[r2SCAN+U+rVV10] TiI₂Cl (No. 63): formation enthalpy = -1.24 eV atom⁻¹
[r2SCAN+rVV10] rhombohedral Al₂O₃(011̄2) with a trigonal La₂O₂Se(0001) overlayer, coincidence cell 2: W_sep = 2.18 J/m², shortest distance across the interface = 1.83 Å, interface dipole potential step ΔV = -1.48 eV
[r2SCAN+rVV10] Cs₃Bi₂I₆Br₃ (No. 164): total magnetic moment per atom = 0.00 μB/atom
[r2SCAN+U] TlNiRu₂O₈ (No. 12): N(EF) with SOC = 0.29 per eV per atom
[AM05] L10 VIr, (100) plane strained biaxially by +1% (remark: without LO-TO splitting): highest-frequency Γ mode without LO–TO splitting = 241 cm⁻¹
[SevenNet-l3i5+D3(BJ) (machine-learned potential)] C₃H₃BrN₂S₃ (No. 11) (remark: doubtful: it relaxed to a cell whose proportions differ from the given one's by over 8%): average volume per atom = 15.2 Å^3/atom
[r2SCAN meta-GGA] Sr₃IrZn (No. 59): abs. cross section per particle volume (small sphere in water, 400–700 nm) = 24 μm²/μm³, abs. cross section per particle volume (small sphere in water, 700–1350 nm) = 10 μm²/μm³
[r2SCAN+rVV10] C₉H₉NO₂ (No. 2): density of states effective mass for electrons = 2.7 m₀, effective conduction band density of states (300 K) = 1.1e+20 per cm³, energy separation between the two lowest conduction bands = 0.45 eV, hole effective mass = 5.8 m₀, mdh* = 6.5 m₀, effective density of states for holes at T = 300 K = 4.1e+20 per cm³